DFT results

At the MACE-MPA-0 (machine-learned potential) level, La$_3$TiAl$_2$O$_9$ in No. 123 shows a cell volume of 172.7 Å³ and a number of atoms in the cell of 15.
According to PET-OMat-S (machine-learned potential), PbZnSnS$_3$ in No. 156 (remark: doubtful: it relaxed to a cell whose proportions differ from the given one's by over 8%) has a cell volume (6 atoms) of 147.3 Å³.
At the r2SCAN+rVV10 level, KIn(SH)4 in I-4 shows a cell volume (20 atoms) of 409.0 Å³.
At the BLYP level, reidite (ZrSiO$_4$) shows a cell volume (24 atoms) of 249.3 Å³ and a volume per atom of 10.39 Å³.
At the rVV10 level, Sn$_4$S$_2$TeSe in No. 6 shows a cell volume of 232.7 Å³ and a number of formula units Z of 1.
At the DFT (LDA) level, CdZnTe$_2$ in No. 160 shows a cell volume (hexagonal axes) of 359.5 Å³ and a number of formula units Z of 3.
At the DFT-PBEsol level, TaSi$_4$C$_5$ in No. 156 shows a cell volume (10 atoms) of 110.9 Å³ and a volume per atom of 11.09 Å³.
At the DFT-PBEsol level, TaNb$_5$Mo$_6$ in No. 71 shows a cell volume of 391.0 Å³ and a number of formula units Z of 2.